First-principles data

Task: estimate the DFT-r2SCAN result for rhombohedral Y3AuZn8 (R3m).
Answer: energy above the ground-state hull 111 meV/atom, cohesive energy per atom 2.66 eV atom⁻¹, DOS at the Fermi level 0.43 per eV per atom, bare Sommerfeld coefficient 12.2 mJ/(mol K²), ρ 7.64 g cm⁻³ and formation energy with SOC -0.368 eV atom⁻¹